First-principles data

We ran r²SCAN on Mg3MnO4 (space group Pm-3m) and found that its volume of the unit cell (8 atoms) is 77.92 Å³ and its volume per atom is 9.740 Å³.